Calculations on NiSnSe4 [Imma] with r²SCAN yield a real permittivity ε′ at 633 nm of 3.2 and an imaginary part of the relative permittivity at 633 nm of 9.9. With r²SCAN, we obtain for monoclinic RhMg [C2/m] a real permittivity ε′ at 633 nm of -3.7 and an imaginary part of the relative permittivity at 633 nm of 27. With r²SCAN, we obtain for RbHg2 [Imma] a real permittivity ε′ at 633 nm of 2.8 and an imaginary part of the relative permittivity at 633 nm of 3.5. Calculations on Sc11Cu4Al9 [Cmmm] with r²SCAN yield a real permittivity ε′ at 633 nm of -0.13 and an imaginary part of the relative permittivity at 633 nm of 22. With r²SCAN, we obtain for CrNi2Pt [P4/mmm] a real permittivity ε′ at 633 nm of -5.4 and an imaginary part of the relative permittivity at 633 nm of 45. With r²SCAN, we obtain for HfIr [Cmcm] a real permittivity ε′ at 633 nm of 5.4 and an imaginary part of the relative permittivity at 633 nm of 23. With r²SCAN, we obtain for ZrNbAs [I4/mmm] a real permittivity ε′ at 633 nm of -0.51 and an imaginary part of the relative permittivity at 633 nm of 23. Calculations on orthorhombic AuAg3Pd2 [Cmmm] with r²SCAN yield a real permittivity ε′ at 633 nm of -6.2 and an imaginary part of the relative permittivity at 633 nm of 14. With r²SCAN, we obtain for tetragonal Ni2Y2Sb [P4/mbm] a real permittivity ε′ at 633 nm of -1.5 and an imaginary part of the relative permittivity at 633 nm of 22. With r²SCAN, we obtain for YNi3B [Imma] a real permittivity ε′ at 633 nm of -8.2 and an imaginary part of the relative permittivity at 633 nm of 20. With r²SCAN, we obtain for orthorhombic Ga8Zn3Ca3 [Immm] a real permittivity ε′ at 633 nm of -0.72 and an imaginary part of the relative permittivity at 633 nm of 32. With r²SCAN, we obtain for trigonal AlMgYGe2 [P3m1] a real permittivity ε′ at 633 nm of 12 and an imaginary part of the relative permittivity at 633 nm of 17. Calculations on rhombohedral GaPt8Ca3 [R3m] with r²SCAN yield a real permittivity ε′ at 633 nm of 0.90 and an imaginary part of the relative permittivity at 633 nm of 23. Calculations on trigonal GaYI [P-3m1] with r2SCAN+rVV10 yield a real permittivity ε′ at 633 nm of 8.7 and an imaginary part of the relative permittivity at 633 nm of 18. With r2SCAN+rVV10, we obtain for rhombohedral Sr2P [R-3m] a real permittivity ε′ at 633 nm of 5.5 and an imaginary part of the relative permittivity at 633 nm of 2.6. With r²SCAN, we obtain for Ca5Rh2Ag2 [Cmce] a real permittivity ε′ at 633 nm of -3.9 and an imaginary part of the relative permittivity at 633 nm of 15. Calculations on Co2RhAl3 [P4/mmm] with r²SCAN yield a real permittivity ε′ at 633 nm of 0.71 and an imaginary part of the relative permittivity at 633 nm of 16. Calculations on tetragonal ZnCo2V2 [P4/mbm] with r²SCAN yield a real permittivity ε′ at 633 nm of 1.4 and an imaginary part of the relative permittivity at 633 nm of 36. Calculations on cubic Sn7Mn8La21C12 [Fm-3m] with r²SCAN yield a real permittivity ε′ at 633 nm of 3.4 and an imaginary part of the relative permittivity at 633 nm of 15. With r²SCAN, we obtain for LaRhIrAl5 [Imm2] a real permittivity ε′ at 633 nm of -4.0 and an imaginary part of the relative permittivity at 633 nm of 15. With r²SCAN, we obtain for hcp thulium a real permittivity ε′ at 633 nm of 2.4 and an imaginary part of the relative permittivity at 633 nm of 18. Calculations on orthorhombic Al3PtLa [Pnma] with r²SCAN yield a real permittivity ε′ at 633 nm of 2.9 and an imaginary part of the relative permittivity at 633 nm of 21. Calculations on Sn4AsSe3 [I4/mmm] with r2SCAN+rVV10 yield a real permittivity ε′ at 633 nm of 10 and an imaginary part of the relative permittivity at 633 nm of 43. With r2SCAN+rVV10, we obtain for orthorhombic GaY2Sb [Cmcm] a real permittivity ε′ at 633 nm of 8.1 and an imaginary part of the relative permittivity at 633 nm of 14.